| Compound | Symmetry | System | Theory | Result |
|---|---|---|---|---|
| orthorhombic CaSr$_5$Zn$_6$ | Cmmm | - | r2SCAN | single-crystal elastic constant C44 21.6 GPa; single-crystal elastic constant C55 21.8 GPa; single-crystal elastic constant C66 14.8 GPa |
| (10$\bar{2}$)-oriented monoclinic BiO$_9$Ta$_3$ surface | P2$_1$/m | top layer 2 O, then 2 O and O | r2SCAN | occupied surface-state energy relative to the VBM 0.65 eV; mean in-plane tensile surface stress 0.8 N/m |
| NbH$_2$ deposited on 3C-SiC(001) | - | - | r2SCAN | interfacial energy 1.14 J m⁻² |
| (001)-oriented orthorhombic CuOSc$_3$ surface | Cmcm | top layer Sc, then O | r2SCAN | electron work function 3.04 eV |
| trigonal AsB$_2$P | P3m1 | -2.4% biaxial strain parallel to (0001) | SCAN | cell volume per atom 12.0 Å3/atom |
| Fe3Al | P4/mmm | Cu substituting for Fe (next to 4 Al and 10 Fe), 1 in 24 | SevenNet-l3i5 (machine-learned potential) | substitutional energy 0.02 eV |
| tetragonal BaSi$_3$Zn | I4mm | - | HSE06 | computed energy band gap 0.00 eV |
| K3GeO3(NH2) | P-1 | (011) surface, ending in H over K | r2SCAN | γ$_{surf}$ 0.30 J m⁻² |
| orthorhombic BeSe$_2$Zn | Pna2$_1$ | p-type carriers | HSE06 + spin-orbit coupling | (PF/τ)_max (300 K) 5.3 ×10¹⁰ W/(m K² s); (PF/τ)_max (600 K) 16 ×10¹⁰ W/(m K² s); (PF/τ)_max (900 K) 30 ×10¹⁰ W/(m K² s) |
| HfTiC2 | Pmmn | - | PET-OMAD-S (machine-learned potential) | enthalpy of formation -0.92 eV atom⁻¹ |
| triclinic CoO$_{12}$Rb$_2$Te$_3$ | P$\bar{1}$ | - | r2SCAN+U | cell volume per atom 16.1 Å3/atom |
| CaIr2Zn9 | I41/amd | - | r2SCAN | imaginary part of the interband dielectric function at 3 eV 12; imaginary part of the interband dielectric function at 5 eV 5.1 |